Simulation summary

Within r²SCAN, Ti6TaSiC4 in P-6m2 is found to have a conventional cell volume of 149.8 Å³ and a number of atoms in the cell of 12.

Within r²SCAN, Pu5Ru3 in I4/mcm is found to have a conventional cell volume of 701.1 Å³, a number of formula units Z of 4 and a volume per atom of 21.91 Å³.

CaBeAl3 in I4mm was studied in r²SCAN, where its conventional cell volume equals 183.3 Å³ and its number of formula units Z equals 2.

Cu8In in I4/mmm was studied in HSE, where its conventional cell volume equals 234.8 Å³ and its number of formula units Z equals 2.

Within GGA-PBE, Hf(TeO3)2 in P21/c is found to have a conventional cell volume (18 atoms) of 324.4 Å³ and a volume per atom of 18.02 Å³.

Within DFT-LDA, PtCu in P4/nmm is found to have a conventional cell volume of 51.33 Å³ and a number of formula units Z of 2.

Pt4Au3Sn in I4/mmm was studied in SG4, where its conventional cell volume (16 atoms) equals 259.7 Å³.

Within HSE, Mg2CdO3 in P42/mmc is found to have a conventional cell volume of 196.6 Å³, a number of atoms in the cell of 12 and a volume per atom of 16.38 Å³.

Within GGA-PBE, ScYO3 in R-3c is found to have a conventional cell volume (hexagonal axes) of 429.8 Å³ and a number of atoms in the cell of 30.

Within GGA-PBEsol, YScIn2N4 in P2/m is found to have a conventional cell volume of 101.2 Å³ and a number of formula units Z of 1.

Within r²SCAN, Hf6N2Te in C2221 is found to have a conventional cell volume of 634.0 Å³ and a number of atoms in the cell of 36.

Within GGA-PBE, Ge3SiO8 in P2/m is found to have a conventional cell volume of 111.7 Å³, a number of formula units Z of 1 and a volume per atom of 9.308 Å³.

Within PET-OMat-S (machine-learned potential), HfCoNiSi2 in I-4m2 is found to have a conventional cell volume of 134.4 Å³ and a number of formula units Z of 2.

Within r²SCAN, Ni3Ge2 in Pmma is found to have a conventional cell volume (Z = 2) of 125.1 Å³ and a volume per atom of 12.51 Å³.

Within r2SCAN+rVV10, Mg3GeSbN5 in P21 is found to have a conventional cell volume of 254.0 Å³ and a number of atoms in the cell of 20.

Within r²SCAN, ScHfSnC in P63mc is found to have a conventional cell volume (Z = 2) of 141.8 Å³.

Within LDA+SOC, WAs in I41md is found to have a conventional cell volume (Z = 4) of 125.6 Å³.

Mn3Co4Si in P4/mmm was studied in GGA-PBEsol, where its conventional cell volume equals 87.61 Å³ and its number of formula units Z equals 1.

Within SCAN, galena (PbS) in Fm-3m is found to have a conventional cell volume (8 atoms) of 210.8 Å³.

Mg6Pt5Ga in Immm was studied in r²SCAN, where its conventional cell volume equals 379.9 Å³ and its number of atoms in the cell equals 24.

Within r²SCAN, Sr2CuAl in Amm2 is found to have a conventional cell volume (Z = 2) of 247.9 Å³ and a volume per atom of 30.99 Å³.

MoZnAl2 in I4/mmm was studied in SevenNet-l3i5 (machine-learned potential), where its conventional cell volume (8 atoms) equals 120.3 Å³.

Within PET-OMat-S (machine-learned potential), PtPd2Tl in P4/mmm is found to have a conventional cell volume (4 atoms) of 68.32 Å³.

TlOs(PO4)2 in P-3 was studied in HSE, where its conventional cell volume (12 atoms) equals 181.8 Å³.